Task: estimate the r2SCAN+rVV10 result for BeGa2I4 (P21).
Answer: unit cell volume (Z = 2) 471.1 Å³

Q: What does DFT-LDA give for GeSi3 (P2/m)?
A: The unit cell volume is 162.6 Å³ and the number of formula units Z is 2.